the Ba-Rh-Sn compound BaRhSn5 [P4/mmm, no. 123] was studied in r2SCAN, where its electron occupation of the 5p subshell per tin atom equals 2.6 and its centroid of the occupied Sn 5p PDOS (E_F = 0) equals -2.95 eV.
Within r2SCAN+rVV10, C4H9NO [P21/c] is found to have an electron occupation of the 2p subshell per carbon atom of 2.8, a DOS-weighted average of E − E_VBM over occupied C 2p states of -3.94 eV, an electron occupation of the 1s subshell per hydrogen atom of 0.7, a DOS-weighted average of E − E_VBM over occupied H 1s states of -4.51 eV, an electron occupation of the 2p subshell per oxygen atom of 4.7 and a DOS-weighted average of E − E_VBM over occupied O 2p states of -2.37 eV.